| compound | space group | method | remark | result |
|---|---|---|---|---|
| CaY2MoO6 | P1 | r2SCAN+U | - | unit cell volume 136.8 Å³; number of atoms in the cell 10 |
| CSi2 | Imma | GFN1-xTB (tight binding) | doubtful: it relaxed to a cell whose proportions differ from the given one's by over 8% | unit cell volume 162.3 Å³; number of formula units Z 4; volume per atom 13.52 Å³ |
| TiVCl6 | R-3 | r2SCAN+U | - | unit cell volume (hexagonal axes, Z = 3) 533.8 Å³ |
| CePt3B | P4mm | DFT (PBE) | - | volume of the conventional unit cell 82.45 Å³; number of formula units Z 1 |
| BeV2SiO8 | P-4 | r2SCAN meta-GGA | - | cell volume (Z = 1) 206.8 Å³ |
| Ra2NiCl6 | Fm-3m | r2SCAN+rVV10 | - | conventional cell volume (36 atoms) 905.4 Å³ |
| Co4P6N12O | I-43m | PET-OMat-S (machine-learned potential) | not the ground state | cell volume V 528.4 Å³; number of formula units Z 2 |
| Ba2CaCdTi2Se8 | Pm | r2SCAN meta-GGA | - | cell volume 407.3 Å³; number of atoms in the cell 14 |